compound, symmetry, case, functional, result
trigonal CrHfAs2, "P-3m1, trigonal", -, DFT (PBEsol), density of states within about 0.4 eV of the Fermi energy 0.479 states/eV per atom; maximum local spin moment 2.568 Bohr magnetons
orthorhombic TiCoAs, "Pnma, orthorhombic", "(010) slab, 7.3 Å film", MS-B86bl, density of states within about 0.2 eV of the Fermi energy 0.823 states/eV per atom